Simulation summary

Calculations on La3Pd2Zn2Si4 in Immm with r²SCAN yield a unit cell volume of 451.7 Å³, a number of formula units Z of 2 and a volume per atom of 20.53 Å³.